Simulation summary

1. Nb<sub>6</sub>BiS<sub>8</sub> in P-3, trigonal: r²SCAN hydrostatic bulk modulus 88.7 GPa